| compound | space group | case | theory | remark | result |
|---|---|---|---|---|---|
| amorphous Si88Zr12 oxynitride with 72% N | - | - | r²SCAN+rVV10 | a learned potential made the glass | mean Born charge (N) -2.46 e; mean Born charge (O) -2.09 e; mean Born charge (Si) 3.32 e; mean Born charge (Zr) 4.52 e |
| Sr$_{2}$Mg$_{4}$Sn$_{3}$Ge | P$\bar{4}$m2, no. 115 | - | DFT (r2SCAN) | - | mean Bader charge (Sr) 1.39 e; mean Bader charge (Mg) 1.47 e; mean Bader charge (Sn) -2.37 e; mean Bader charge (Ge) -1.55 e |
| Ti$_{10}$OsSb$_{5}$ | I422, no. 97 | - | DFT (r2SCAN) | - | volume 18.2 Å³/atom |
| GaAlN2 | P4/nmm | +3% shear strain between [110] and [001] | DFT (PBEsol) | without LO-TO splitting | highest zone-center phonon frequency 714 cm-1 |
| MgVRu$_{2}$(1 1 0) surface | P4/mmm, no. 123 | 6.3 Å thick layer | DFT (PBEsol) | doubtful | density of states within about 0.2 eV of the Fermi level 1.022 states/eV per atom |
| Ta$_{3}$Cr$_{2}$Ru | P4/mmm, no. 123 | - | DFT (r2SCAN) | metallic, and in good metals electrons carry most of the heat | bulk over shear modulus 2.49; longitudinal sound speed 5.16 km/s; transverse sound speed 2.64 km/s; mean sound speed 2.96 km/s; Debye temperature 356 K; minimum lattice thermal conductivity 0.95 W/(m K) |
| Fe$_{2}$GeSi | P4/mmm, no. 123 | aluminum on the silicon site (AlSi), 1 out of 8 | r²SCAN+SOC | - | substitution energy -0.46 eV |
| W$_{3}$MoS$_{8}$(0001) surface | P$\bar{6}$m2, no. 187 | S-terminated, with Mo beneath, from the bulk band edges | r²SCAN+rVV10 | - | surface electron affinity 4.40 eV |
| GaAlBi$_{2}$ | R3m, no. 160 | - | r²SCAN+rVV10 | - | permittivity at 633 nm (ε1) 9.2; permittivity at 633 nm (ε2) 15 |
| calcium pyrovanadate | C2/m, no. 12 | temperature: 300 K | DFT (r2SCAN) | - | frequency below which heat is carried (50%) 63 cm-1; frequency below which heat is carried (90%) 244 cm-1 |
| scheelite-type strontium chromate | - | - | DFT (r2SCAN) | - | quadrupole coupling size (Cr) 6.80 MHz; highest NQR line (Cr) 3.40 MHz; field gradient Vzz (O) 3.84 ×10²¹ V/m²; field gradient's asymmetry (O) 0.24; quadrupole coupling size (O) 2.38 MHz; highest NQR line (O) 0.705 MHz |
| Ca$_{15}$HfSn$_{16}$O$_{48}$ | R3, no. 146 | - | B3LYP | - | volume 13.7 Å³/atom |
| Mg$_{6}$Ga$_{5}$N | R$\bar{3}$c, no. 167 | - | DFT (r2SCAN) | metallic, and in good metals electrons carry most of the heat | bulk over shear modulus 2.66; longitudinal sound speed 4.80 km/s; transverse sound speed 2.40 km/s; mean sound speed 2.70 km/s; Debye temperature 307 K; minimum lattice thermal conductivity 0.78 W/(m K) |
| Ca$_{2}$AlSn$_{2}$ | C2/m, no. 12 | - | DFT (r2SCAN) | - | bulk modulus 44 GPa |
| rubidium dichromate | C2/c, no. 15 | positive charge carriers (holes) | r²SCAN with spin–orbit coupling | The holes are so heavy that they may hop rather than move in bands, which the calculation assumes | Seebeck coefficient at 300 K (doping 1e+18 per cm³) 801 μV/K; Seebeck coefficient at 300 K (doping 1e+19 per cm³) 603 μV/K; Seebeck coefficient at 300 K (doping 1e+20 per cm³) 404 μV/K; Seebeck coefficient at 300 K (doping 1e+21 per cm³) 208 μV/K |
| Li(XeF$_{2}$)$_{3}$(AsF$_{6}$) | P2$_{1}$, no. 4 | - | r²SCAN+rVV10 | - | bulk over shear modulus 2.04; longitudinal sound speed 2.46 km/s; transverse sound speed 1.34 km/s; mean sound speed 1.49 km/s; Debye temperature 172 K; minimum lattice thermal conductivity 0.43 W/(m K) |